PET-MAD-S 1.6 (machine-learned potential) run on trigonal Be2CaP2 in P-3m1, #164 finished: mean lattice thermal conductivity at 300 K = 23.22 W/(m K), lattice thermal conductivity across the c axis at 300 K = 25.85 W/(m K), lattice thermal conductivity along the c axis at 300 K = 17.96 W/(m K), mean lattice thermal conductivity at 300 K with a single isotope of each element = 23.98 W/(m K)
r²SCAN+rVV10 run on Re3SnAs6 in Cmce finished: lowest optical vibration at Γ = 83 cm⁻¹, highest vibration at Γ, with the longitudinal shift = 282 cm⁻¹